At the r2SCAN meta-GGA level, Au$_{2}$Th$_{3}$BaGe$_{4}$ [R$\bar{3}$m] shows a conventional cell volume (hexagonal axes, Z = 3) of 799.2 Å³ and a volume per atom of 26.64 Å³.
According to MACE-MPA-0 (machine-learned potential), InCl (indium(I) chloride) [#63] has a cell volume of 253.1 Å³ and a number of formula units Z of 4.
According to PET-OMAD-S (machine-learned potential), LiSrAs [#62] has a unit cell volume of 270.2 Å³ and a number of atoms in the cell of 12.
At the PET-OMAD-S (machine-learned potential) level, Sc$_3$In$_2$GaN$_6$ [#146] shows a cell volume (hexagonal axes, 36 atoms) of 504.5 Å³.
At the DFT (PBEsol) level, NbGeO$_4$ [#13] shows a unit cell volume (Z = 2) of 125.3 Å³ and a volume per atom of 10.44 Å³.
At the DFT (PBEsol) level, YW$_2$B$_6$ [#191] shows a cell volume V (Z = 1) of 84.81 Å³ and a volume per atom of 9.423 Å³.
At the r2SCAN+D3(BJ)-ATM level, Ca$_3$P$_2$O$_8$ [#12] shows a cell volume V (26 atoms) of 293.0 Å³.
At the PET-OMat-S (machine-learned potential) level, VNbP$_2$ [#164] shows a unit cell volume (Z = 1) of 59.10 Å³.
At the r2SCAN+D3(BJ) level, As4Se3SBr4 [Cm] shows a unit cell volume of 632.9 Å³, a number of formula units Z of 2 and a volume per atom of 26.37 Å³.
At the SevenNet-l3i5+D3(BJ) (machine-learned potential) level, H6O2ICl [R3m] shows a unit cell volume (hexagonal axes, 30 atoms) of 422.6 Å³.
According to MACE-MPA-0+D3(BJ) (machine-learned potential), SrHfO$_3$ (strontium hafnate) [#63] has a cell volume V (Z = 8) of 547.5 Å³.
At the r2SCAN meta-GGA level, Sc$_8$Ru$_2$Pd [#44] shows a cell volume V of 447.9 Å³ and a number of atoms in the cell of 22.